PtZr3 [Cmcm]
functional: HSE
cell volume: 340.8 Å³
number of atoms in the cell: 16
volume per atom: 21.30 Å³

CaLa7O32SeTa7 [P1]
functional: r2SCANh
cell volume (Z = 1): 640.3 Å³

LaSb2Ti [P4/nmm]
functional: r2SCAN+SOC
cell volume (8 atoms): 213.5 Å³

NaCl-type SY
functional: GGA-PBEsol
cell volume (Z = 4): 162.2 Å³

B2 ZnMn [Pm-3m]
functional: HSE
cell volume (Z = 1): 31.07 Å³

Br2GeI [C2/m]
functional: MACE-MPA-0+D3(BJ) (machine-learned potential)
cell volume (Z = 4): 617.0 Å³
volume per atom: 38.56 Å³

MnBi2FeO6 [R-3]
functional: r²SCAN
cell volume (hexagonal axes, Z = 3): 358.1 Å³

K3W2Mo4As6 [I4/mmm]
functional: r²SCAN
cell volume: 668.7 Å³
number of formula units Z: 2

Ru3V [P63/mmc]
functional: r2SCAN+SOC
cell volume (8 atoms): 107.5 Å³

GeTeSe [P-4]
functional: r2SCAN+rVV10
cell volume: 363.8 Å³
number of atoms in the cell: 12
volume per atom: 30.32 Å³

EuSi8Sr3 [R32]
functional: r²SCAN
cell volume (hexagonal axes): 829.4 Å³
number of formula units Z: 3
volume per atom: 23.04 Å³

Cd5Se3Te2 [R3m]
functional: HSE
cell volume (hexagonal axes): 943.4 Å³
number of formula units Z: 3
volume per atom: 31.45 Å³